Computed values

[r2SCAN] HfGa2Al6 (C2/m): unit-cell volume = 300.8 Å³, number of formula units Z = 2
[PBEsol] InNbO4 (#13): unit cell volume (Z = 2) = 144.7 Å³, volume per atom = 12.06 Å³